Zn₄Cs₃Sb₅O₁₈ [P1̄, no. 2] by HSE => calculated band gap E_g 3.71 eV